{"compound": "Ca2ZnSi2O7", "space_group": "P-42_1m, tetragonal", "method": "r²SCAN+rVV10", "magnetic moment [μB/formula unit]": 0.00}
{"compound": "Ti4CuO2", "space_group": "C2/m", "method": "r²SCAN", "magnetic moment [μB/formula unit]": 0.00}
{"compound": "SrZrO3", "space_group": "Pnma", "method": "r²SCAN", "magnetic moment [μB/formula unit]": 0.00}
{"compound": "LuZr2N", "space_group": "P-3m1, trigonal", "method": "r²SCAN", "magnetic moment [μB/formula unit]": 0.00}
{"compound": "CoIr", "space_group": "P4/mmm, tetragonal", "method": "GGA-PBEsol", "remark": "other calculations of this phase find no net moment", "magnetic moment [μB/formula unit]": 1.07}
{"compound": "Ca2CrO4", "space_group": "I4/mmm, tetragonal", "method": "GGA-PBEsol", "remark": "another spin order may be lower", "magnetic moment [μB/formula unit]": 1.83}
{"compound": "LiEuH3", "space_group": "Pm-3m, cubic", "method": "r²SCAN", "magnetic moment [μB/formula unit]": 7.0}
{"compound": "GaS2", "space_group": "P-4m2", "method": "optB86b-vdW", "magnetic moment [μB/formula unit]": 0.00}
{"compound": "Ba2La3As4", "space_group": "R-3m", "method": "r²SCAN", "magnetic moment [μB/formula unit]": 0.00}
{"compound": "TaRhTe4", "space_group": "Pmn2_1, orthorhombic", "method": "r²SCAN+rVV10", "magnetic moment [μB/formula unit]": 0.00}
{"compound": "Cr7(PO4)6", "space_group": "P-1, triclinic", "method": "r²SCAN+U", "magnetic moment [μB/formula unit]": 0.00}
{"compound": "YCo2P2", "space_group": "I4/mmm, tetragonal", "method": "LDA (VWN)", "remark": "other calculations of this phase find no net moment", "magnetic moment [μB/formula unit]": 1.22}